Computed values

Calculations on monoclinic C7H8N2O [C2/c] with r2SCAN+rVV10 yield a formation energy of -0.18 eV/atom.
Calculations on hexagonal ZrS [P6_3mc] with HSE06 yield a formation energy of -1.21 eV/atom.